triclinic RbH3P2O6 [P-1, #2] by the Bethe-Salpeter equation for an X-ray absorption spectrum (on r2SCAN's bands) → σ_abs at the first P K-edge XAS peak (BSE) 0.50 Mb